First-principles data

Crystal  Space group  Case  Functional  Remark  Result
TlNdS2  R-3m  interstitial Tl, in the growth that favours it most  r²SCAN+rVV10 with HSE06 band edges  further charges may be stable  formation energy with Fermi level at valence band top (charge +1) 0.59 eV; formation energy with Fermi level at valence band top (charge 0) 2.00 eV
ordered Ga0.25Al0.75Sb  Cm, #8  -  PET-OMAD-S (machine-learned potential)  -  shear modulus (Hill average) 26.39 GPa; Young's modulus (Hill average) 67.36 GPa; Poisson's ratio (Hill average) 0.276; Vickers hardness (empirical estimate) 3.985 GPa; longitudinal speed of sound in a polycrystal 4.322 km/s; transverse speed of sound in a polycrystal 2.404 km/s
RbMnO2  P-1, #2  -  r²SCAN+U shifted to the HSE06 gap  -  refractive index at long wavelengths 1.85; electronic permittivity 3.42; refractive index at 589 nm 1.90; birefringence at long wavelengths 0.274; birefringence at 589 nm 0.315; Abbe number 22
Ba3Au2Zn4  C2/m, #12  -  DFT-r2SCAN  -  elastic constant (C44) 10.0 GPa; elastic constant (C55) 12.7 GPa; elastic constant (C66) 9.5 GPa; elastic constant (C15) -5.1 GPa; elastic constant (C25) -6.3 GPa; elastic constant (C35) -5.5 GPa
Ag17Pt4Se11  P-3, #147  NM calculation  r²SCAN+rVV10  -  volume 19.6 Å³ per atom
La2AlSn8  P4/mmm  -  DFT-r2SCAN  -  states at the Fermi level 0.52 per eV per atom
NbCoSn  P-62m, #189  -  DFT-PBEsol  -  formation energy -0.14 eV per atom
TaNb2WTe8  Imm2, #44  -  r²SCAN+rVV10  -  net magnetic moment 0.00 μB per atom
IrBiP  P2_1/c, #14  -  r²SCAN+SOC  The undoped crystal's own electrons and holes change the coefficient by 10 μV/K or more up to 10¹⁸ per cm³ at 300 K, up to 10¹⁹ at 600 K and up to 10²⁰ at 900 K, and the second set's often at heavier doping and lower temperature too. Those values, of which some even have their sign reversed, hang on the gap, and on giving electrons and holes the same relaxation time. r2SCAN usually makes a gap too narrow. HSE06 gives these bands a gap of 0.44 eV  undoped Seebeck coefficient (third, 300 K) 27 μV/K; undoped Seebeck coefficient (third, 600 K) 40 μV/K; undoped Seebeck coefficient (third, 900 K) 12 μV/K
RbAsCl3F  P1  -3% biaxial strain in the (001) plane  r²SCAN0  -  calculated smallest direct gap 5.828 eV
Ba3Sn2  P4_32_12, #96  mobile electrons  HSE06+SOC  -  Seebeck coefficient at 300 K (doping 1e+18 per cm³) -575 μV/K; Seebeck coefficient at 300 K (doping 1e+19 per cm³) -378 μV/K; Seebeck coefficient at 300 K (doping 1e+20 per cm³) -185 μV/K; Seebeck coefficient at 300 K (doping 1e+21 per cm³) -44 μV/K
YZnSi  P6_3/mmc, #194  -  DFT-r2SCAN  -  states at the Fermi level per eV per atom of its element (Y 4d) 0.98; states at the Fermi level per eV per atom of its element (Zn 3d) 0.016; states at the Fermi level per eV per atom of its element (Si 3p) 0.12
film of RbSmSe2 (0001) on BaHCl (001)  -  -  r²SCAN+rVV10 with HSE06 band edges  4f levels left out  valence offset (film less substrate) 3.97 eV; conduction offset (film less substrate) 2.05 eV
Na2SrGeCl6  R3, #146  -  DFT-r2SCAN  doubtful  hole mass (harmonic mean over directions) 3.730 m_e
BaCuOsO5  C2/c, #15  osmium-189 Mössbauer spectra  DFT-r2SCAN  -  isomer shift against a source of ¹⁸⁹Ir (Os) -1.16 mm/s
CdIr2Se4  Fd-3m  -  DFT-r2SCAN  -  electrons per atom (filled shells, Cd 4d) 10; band centre from the valence band top (filled shells, Cd 4d) -8.77 eV; electrons per atom (filled shells, Ir 5d) 7.7; band centre from the valence band top (filled shells, Ir 5d) -2.42 eV; electrons per atom (filled shells, Se 4p) 4.5; band centre from the valence band top (filled shells, Se 4p) -3.66 eV
Dy2O2Te  I4/mmm, #139  -  DFT-HSE06  -  undoped conductivity over relaxation time (a, 900 K) 0.0012 ×10¹⁸ per Ω m s; undoped conductivity over relaxation time (c, 900 K) 3.4e-05 ×10¹⁸ per Ω m s
BaRhTeO6  P312, #149  -  DFT-r2SCAN  -  lattice constant a 5.235 Å; lattice constant c 5.804 Å; density 5.592 g/cm³; mean distance to the nearest neighbour 2.031 Å
Cs2TlInI4  P2/m  -  r²SCAN+rVV10  -  energy above hull 58 meV/atom; cohesive energy 2.70 eV/atom; density 4.67 g/cm³; formation energy with spin-orbit coupling -1.122 eV/atom
Tl2MnZr2S6  C2/m, #12  -  r²SCAN+rVV10 shifted to the HSE06 gap  -  calculated onset above band gap 0.25 eV; onset of direct absorption at 10 per μm 2.31 eV; direct absorption at 589 nm 5.3 per μm; efficiency of an ideal solar cell 0.5 μm thick by direct absorption 20.4 %
Fe5Co4Ge  C2/m, #12  (31-2) slab  DFT-r2SCAN  -  work function 4.80 eV
MnSe2  P6_3/mmc, #194  -  r²SCAN+rVV10  not the ground state; doubtful  density of states within about 0.2 eV of the Fermi level 0.319 states/eV per atom
Nb5Mn4P4  I4/m, #87  (110) slab, top layer half a plane of P, then Nb  DFT-r2SCAN  -  work function 4.56 eV
chalcopyrite AgInSe2  -  holes  HSE06+SOC  -  Seebeck coefficient at 300 K (doping 1e+18 per cm³) 428 μV/K; Seebeck coefficient at 300 K (doping 1e+19 per cm³) 244 μV/K; Seebeck coefficient at 300 K (doping 1e+20 per cm³) 118 μV/K; Seebeck coefficient at 300 K (doping 1e+21 per cm³) 49 μV/K
CaF2 (110) on top of AlN (11-20)  -  -  r²SCAN+rVV10  -  work of separation 1.32 J/m²; shortest distance across 1.77 Å; interface dipole -2.21 eV
LiMgTi3VN6  C2, #5  -  DFT-r2SCAN  -  net magnetic moment 0.00 μB per atom
LuHOSe  P21/m  -  r²SCAN+D3(BJ)  without LO-TO splitting  highest zone-center phonon frequency 3624 cm⁻¹
HfNb3O6  R-3  (21-34) surface, ending in Hf0.5Nb0.5O2 (out of HfNb3O6) over Hf0.5Nb2.5O4 (out of HfNb3O6) and HfNb3O6, from the bulk band edges  DFT-r2SCAN  -  surface ionization energy 3.61 eV
C7H6HgI2N2  P2_1/c, #14  -  r²SCAN+rVV10  -  electron mass (along a) 0.49 m_e; electron mass (along b) 1.0 m_e; electron mass (normal to the ab plane) 8.1 m_e
Zr8Zn  I4/mmm  -  DFT-r2SCAN  -  shear modulus 31.4 GPa; Young's modulus 84.4 GPa; Poisson ratio 0.35; density 6.61 g/cm³; hydrostatic bulk modulus 90.5 GPa; universal anisotropy index 1.4
TiAgZn2  Fm-3m, #225  in the ZrAgZn2 lattice  DFT (LDA)  -  density of states within about 0.2 eV of the Fermi level 0.640 states/eV per atom; mean Fermi velocity 3.276 10⁵ m/s
Ga2Te3  Cc, #9  point defect I_Te, Wyck. 4a, frac. coords. 0.13 0.42 0.36  DFT-HSE06  further charges may be stable  transition level above valence band (+1/-1) 1.15 eV; transition level below conduction band (+1/-1) 0.20 eV